Calculated properties

[r²SCAN] CdS₂Zn [#31]: cell volume = 178.3 Å³, number of formula units Z = 2
[r²SCAN] CoNNa [#63]: cell volume (12 atoms) = 217.1 Å³, volume per atom = 18.09 Å³
[TM] HfTiGe [Ima2]: cell volume (Z = 4) = 209.3 Å³, volume per atom = 17.44 Å³
[PBE+U] CrNaO₈Si₃ [#7]: cell volume (26 atoms) = 356.5 Å³
[HSE03] AsN₂SbZr₄ [#187]: cell volume = 131.3 Å³, number of atoms in the cell = 8
[r²SCAN] AuHf₄Ir [#123]: cell volume (6 atoms) = 116.4 Å³
[r²SCAN] Cu₃S₂Se₂V [#35]: cell volume = 329.1 Å³, number of formula units Z = 2
[HSE06] FeNi₉Ti₂ [#123]: cell volume = 135.7 Å³, number of atoms in the cell = 12
[r2SCAN+rVV10] Janus SSeSn [#156]: cell volume = 74.06 Å³, number of formula units Z = 1
[PET-OMat-S (machine-learned potential)] NiZn₁₃ [#12]: cell volume = 408.9 Å³, number of formula units Z = 2
[r²SCAN] AuIn₃Zr₁₂ [#123]: cell volume = 350.6 Å³, number of formula units Z = 1
[EAM (force field)] Ag₇Cu₂ [#162]: cell volume (Z = 1) = 145.4 Å³, volume per atom = 16.16 Å³
[LDA] S₂Ti [#205]: cell volume = 203.5 Å³, number of formula units Z = 4, volume per atom = 16.96 Å³
[GGA-PBEsol] Cl₅IIn₂Pb [#1]: cell volume = 272.1 Å³, number of atoms in the cell = 9
[SevenNet-l3i5 (machine-learned potential)] AgHgN [#187]: cell volume = 58.73 Å³, number of atoms in the cell = 3
[r²SCAN] Hg₃S₆Te₂Zn₅ [#156]: cell volume = 385.6 Å³, number of atoms in the cell = 16
[r²SCAN] Mo₃O₁₀Rb₂ [#15]: cell volume (Z = 4) = 1059 Å³
[GGA-PBEsol] PtSiZr [#62]: cell volume (Z = 4) = 192.7 Å³, volume per atom = 16.06 Å³
[rVV10] BiSbSe3 [Pmn21]: cell volume = 586.0 Å³, number of formula units Z = 4
[GGA-PBEsol] SiZr₂ [#140]: cell volume = 226.2 Å³, number of atoms in the cell = 12
[r²SCAN] Nb₄Si [#125]: cell volume (50 atoms) = 859.5 Å³, volume per atom = 17.19 Å³
[r²SCAN] As₂MgO₅ [#2]: cell volume (Z = 4) = 507.8 Å³
[r²SCAN] LaEuY3N5 [R3m]: cell volume (hexagonal axes) = 470.4 Å³, number of atoms in the cell = 30
[RPBE] Mg2C2O3S3 [C2]: cell volume = 391.8 Å³, number of atoms in the cell = 20